Computed values

triclinic AsNaO₆U (P-1) was studied in r²SCAN, where its mean Bader charge on sodium atoms equals 0.91 e, its mean Bader charge on uranium atoms equals 3.09 e, its mean Bader charge on arsenic atoms equals 2.87 e and its mean Bader charge on oxygen atoms equals -1.14 e.

tetragonal AgPt₅Si (P4/mmm) was studied in r²SCAN, where its mean Bader charge on platinum atoms equals -0.42 e, its mean Bader charge on silver atoms equals 0.34 e and its mean Bader charge on silicon atoms equals 1.74 e.

Pd9Zn2Sb (P4/mmm) was studied in r²SCAN, where its mean Bader charge on palladium atoms equals -0.20 e, its mean Bader charge on zinc atoms equals 0.57 e and its mean Bader charge on antimony atoms equals 0.70 e.

Within r²SCAN, Gd2Mo3O12 (Pba2) is found to have a mean Bader charge on gadolinium atoms of 2.30 e, a mean Bader charge on molybdenum atoms of 2.75 e and a mean Bader charge on oxygen atoms of -1.07 e.

orthorhombic BaHLi₂Sb (Cmcm) was studied in r²SCAN, where its mean Bader charge on lithium atoms equals 0.86 e, its mean Bader charge on barium atoms equals 1.31 e, its mean Bader charge on antimony atoms equals -2.20 e and its mean Bader charge on hydrogen atoms equals -0.83 e.

trigonal Ba₃Nb₂O₉Ti (P-3m1) was studied in r2SCAN+U, where its mean Bader charge on barium atoms equals 1.57 e, its mean Bader charge on titanium atoms equals 2.18 e, its mean Bader charge on niobium atoms equals 2.58 e and its mean Bader charge on oxygen atoms equals -1.34 e.

Within r²SCAN, hexagonal Cr₆ScSi₆ (P6/mmm) is found to have a mean Bader charge on scandium atoms of 1.57 e, a mean Bader charge on chromium atoms of 0.30 e and a mean Bader charge on silicon atoms of -0.56 e.

Within r²SCAN, orthorhombic InPt₂Sr₆ (Immm) is found to have a mean Bader charge on strontium atoms of 1.12 e, a mean Bader charge on platinum atoms of -2.05 e and a mean Bader charge on indium atoms of -2.16 e.

MgAgAuIn (F-43m) was studied in r²SCAN, where its mean Bader charge on magnesium atoms equals 1.62 e, its mean Bader charge on silver atoms equals -0.56 e, its mean Bader charge on gold atoms equals -1.42 e and its mean Bader charge on indium atoms equals 0.36 e.

Within r²SCAN, tetragonal PPd₅Ta (P4/mmm) is found to have a mean Bader charge on tantalum atoms of 1.61 e, a mean Bader charge on palladium atoms of -0.30 e and a mean Bader charge on phosphorus atoms of -0.11 e.

Within r2SCAN+rVV10, monoclinic Ag₃Br₇Zr (Cm) is found to have a mean Bader charge on silver atoms of 0.51 e, a mean Bader charge on zirconium atoms of 2.24 e and a mean Bader charge on bromine atoms of -0.54 e.

Within r²SCAN, orthorhombic Ga₄LaSc₂ (Immm) is found to have a mean Bader charge on lanthanum atoms of 1.42 e, a mean Bader charge on scandium atoms of 1.52 e and a mean Bader charge on gallium atoms of -1.11 e.

Within r2SCAN+rVV10, trigonal InSeSn (P-3m1) is found to have a mean Bader charge on indium atoms of 0.85 e, a mean Bader charge on tin atoms of -0.07 e and a mean Bader charge on selenium atoms of -0.78 e.

Within r2SCAN+U+rVV10, monoclinic C₅H₆MnN₂O₆ (P2₁/c) is found to have a mean Bader charge on manganese atoms of 1.61 e, a mean Bader charge on carbon atoms of 0.90 e, a mean Bader charge on oxygen atoms of -1.29 e, a mean Bader charge on nitrogen atoms of -0.79 e and a mean Bader charge on hydrogen atoms of 0.54 e.

monoclinic CoO₆SrW (C2) was studied in r2SCAN+U, where its mean Bader charge on strontium atoms equals 1.72 e, its mean Bader charge on cobalt atoms equals 1.70 e, its mean Bader charge on tungsten atoms equals 3.20 e and its mean Bader charge on oxygen atoms equals -1.10 e.

NdBr2F (R3m) was studied in r2SCAN+rVV10, where its mean Bader charge on neodymium atoms equals 2.19 e, its mean Bader charge on bromine atoms equals -0.68 e and its mean Bader charge on fluorine atoms equals -0.84 e.

Within r²SCAN, rhombohedral Mg₁₅Y₂Zn₂ (R-3m) is found to have a mean Bader charge on yttrium atoms of 1.36 e, a mean Bader charge on magnesium atoms of 0.97 e and a mean Bader charge on zinc atoms of -1.43 e.

Within r²SCAN, Sc3Rh2Si3 (Cmcm) is found to have a mean Bader charge on scandium atoms of 1.58 e, a mean Bader charge on rhodium atoms of -1.44 e and a mean Bader charge on silicon atoms of -0.62 e.

cubic Ce₆CoPuTl₂ (Fm-3m) was studied in r²SCAN, where its mean Bader charge on cerium atoms equals 0.84 e, its mean Bader charge on plutonium atoms equals -0.90 e, its mean Bader charge on cobalt atoms equals -1.38 e and its mean Bader charge on thallium atoms equals -1.36 e.

Ba2Au4BiSb3 (P-4m2) was studied in r2SCAN+rVV10, where its mean Bader charge on barium atoms equals 1.34 e, its mean Bader charge on gold atoms equals -0.74 e, its mean Bader charge on bismuth atoms equals 0.17 e and its mean Bader charge on antimony atoms equals 0.03 e.

rhombohedral Br₈MgPb₃ (R-3m) was studied in r2SCAN+rVV10, where its mean Bader charge on lead atoms equals 1.18 e, its mean Bader charge on magnesium atoms equals 1.72 e and its mean Bader charge on bromine atoms equals -0.66 e.

Within r²SCAN, orthorhombic AgBaGe₃Sr (Fmmm) is found to have a mean Bader charge on barium atoms of 1.27 e, a mean Bader charge on strontium atoms of 1.40 e, a mean Bader charge on silver atoms of -0.47 e and a mean Bader charge on germanium atoms of -0.73 e.

Within r2SCAN+rVV10, monoclinic AcS₃Si (P2₁/c) is found to have a mean Bader charge on actinium atoms of 2.14 e, a mean Bader charge on silicon atoms of 2.00 e and a mean Bader charge on sulfur atoms of -1.38 e.

Within r²SCAN, PdIn4 (I4/mmm) is found to have a mean Bader charge on palladium atoms of -0.87 e and a mean Bader charge on indium atoms of 0.22 e.